First-principles data

Ru2AlGe (space group Pmma, #51) by r²SCAN → CIE 1976 lightness 66, a* -4, CIELAB b* -10, colour coordinate C* (CIELAB) 11
Sc2Zr2BiSb (space group I4mm) by r²SCAN → CIE 1976 lightness 70, a* 7, CIELAB b* -1, colour coordinate C* (CIELAB) 7
La2Au3Ge (space group Pmm2) by r²SCAN → CIE 1976 lightness 74, a* 1, CIELAB b* 4, colour coordinate C* (CIELAB) 5
Ti3TaSe8 (space group R-3m, #166) by r2SCAN+rVV10 → CIE 1976 lightness 63, a* 14, CIELAB b* 12, colour coordinate C* (CIELAB) 18
ScTaIr6 (space group P4/mmm, #123) by r²SCAN → CIE 1976 lightness 77, a* 1, CIELAB b* -6, colour coordinate C* (CIELAB) 6
Ti5C4O (space group R-3m, #166) by r²SCAN → CIE 1976 lightness 72, a* -6, CIELAB b* -5, colour coordinate C* (CIELAB) 8
Y3Rh4Ge4 (space group Immm, #71) by r²SCAN → CIE 1976 lightness 76, a* 3, CIELAB b* 9, colour coordinate C* (CIELAB) 10
La6CoSn2 (space group Fm-3m, #225) by r²SCAN → CIE 1976 lightness 73, a* 8, CIELAB b* -7, colour coordinate C* (CIELAB) 10
CaNi2Ga (space group R-3m, #166) by r²SCAN → CIE 1976 lightness 74, a* 3, CIELAB b* -3, colour coordinate C* (CIELAB) 4
TiMoP2 (space group Imm2, #44) by r²SCAN → CIE 1976 lightness 78, a* -2, CIELAB b* 5, colour coordinate C* (CIELAB) 6
Sc5HfIr6 (space group Immm, #71) by r²SCAN → CIE 1976 lightness 74, a* 6, CIELAB b* 19, colour coordinate C* (CIELAB) 19
YMg3Ag (space group P2_1/m, #11) by r²SCAN → CIE 1976 lightness 85, a* 0.00, CIELAB b* 0.00, colour coordinate C* (CIELAB) 1
Y5Si2Sb2 (space group Cmce, #64) by r2SCAN+rVV10 → CIE 1976 lightness 72, a* 1, CIELAB b* 7, colour coordinate C* (CIELAB) 7
MgHf2Al3 (space group P63/mmc) by r²SCAN → CIE 1976 lightness 80, a* -1, CIELAB b* 2, colour coordinate C* (CIELAB) 2
TaCrB4 (space group P6/mmm, #191) by r²SCAN → CIE 1976 lightness 80, a* 4, CIELAB b* 7, colour coordinate C* (CIELAB) 9
HoReB4 (space group Pbam, #55) by r²SCAN → CIE 1976 lightness 72, a* -1, CIELAB b* 2, colour coordinate C* (CIELAB) 2
Pd4SnGe3 (space group Pm, #6) by r²SCAN → CIE 1976 lightness 80, a* -1, CIELAB b* 1, colour coordinate C* (CIELAB) 2
LaNiAg2 (space group Cmcm) by r²SCAN → CIE 1976 lightness 78, a* 0.00, CIELAB b* 5, colour coordinate C* (CIELAB) 5
Sr6Sn2NSe (space group Fm-3m) by r2SCAN+rVV10 → CIE 1976 lightness 66, a* -2, CIELAB b* 0.00, colour coordinate C* (CIELAB) 3
W2Pd3Pt4 (space group C2/m, #12) by r²SCAN → CIE 1976 lightness 82, a* 1, CIELAB b* -6, colour coordinate C* (CIELAB) 6
MgAg3Zn2 (space group Cmmm, #65) by r²SCAN → CIE 1976 lightness 84, a* 5, CIELAB b* 2, colour coordinate C* (CIELAB) 6
Rh4GaAs (space group Pmc2_1, #26) by r²SCAN → CIE 1976 lightness 81, a* 1, CIELAB b* 3, colour coordinate C* (CIELAB) 3
Hf2RuZn (space group P4/mmm, #123) by r²SCAN → CIE 1976 lightness 78, a* 0.00, CIELAB b* 3, colour coordinate C* (CIELAB) 3
NbV2C (space group Cmcm) by r²SCAN → CIE 1976 lightness 78, a* 1, CIELAB b* 0.00, colour coordinate C* (CIELAB) 1
Sr2Rh3Sn (space group R-3m, #166) by r²SCAN → CIE 1976 lightness 81, a* -1, CIELAB b* 7, colour coordinate C* (CIELAB) 7
Sc2SnGe (space group P2_1/m, #11) by r²SCAN → CIE 1976 lightness 73, a* 2, CIELAB b* -1, colour coordinate C* (CIELAB) 2
BaPt2Zn3 (space group P6/mmm) by r²SCAN → CIE 1976 lightness 80, a* 3, CIELAB b* 14, colour coordinate C* (CIELAB) 15
Zr9In2Sn (space group P4/mmm) by r²SCAN → CIE 1976 lightness 79, a* 0.00, CIELAB b* 2, colour coordinate C* (CIELAB) 2
Y2AgAu3Ga4 (space group P-4m2, #115) by r²SCAN → CIE 1976 lightness 78, a* -1, CIELAB b* 8, colour coordinate C* (CIELAB) 8
LiPdPtGa (space group I-4m2) by r²SCAN → CIE 1976 lightness 83, a* 1, CIELAB b* 7, colour coordinate C* (CIELAB) 7
ZrPtCuSi2 (space group I-4m2, #119) by r²SCAN → CIE 1976 lightness 77, a* -2, CIELAB b* 1, colour coordinate C* (CIELAB) 2
PdBe12 (space group I4/mmm) by r²SCAN → CIE 1976 lightness 72, a* 7, CIELAB b* -4, colour coordinate C* (CIELAB) 8